DFT results

Crystal & Symmetry & Functional & Result \\
\hline
BAs & P63/mmc & rev-vdW-DF2 & volume of the conventional unit cell (Z = 2) 73.70 Å³; volume per atom 18.43 Å³ \\
tetragonal RaAuTeF & P4/nmm & DFT-r2SCAN & cell volume V 206.6 Å³; number of atoms in the cell 8 \\
trigonal NaTl2GaF6 & P-3m1 & PET-MAD-S 1.6 (machine-learned potential) & volume of the conventional unit cell 177.1 Å³; number of atoms in the cell 10 \\
tetragonal Zr2CuAuIn2 & P-4m2 & MACE-MPA-0 (machine-learned potential) & conventional cell volume 131.4 Å³; number of formula units Z 1 \\
tetragonal ZrTaC2 & P4/mmm & DFT-PBE & unit cell volume 47.99 Å³; number of atoms in the cell 4 \\
tetragonal In3GaN4 & I-42m & BLYP+D3(BJ) & unit cell volume 241.0 Å³; number of formula units Z 2 \\
GaZr2MoN5 & P1 & DFT-r2SCAN & conventional cell volume (Z = 8) 904.3 Å³ \\
rorisite (CaFCl) & P4/nmm & DFT-PBEsol & cell volume 100.1 Å³; number of atoms in the cell 6 \\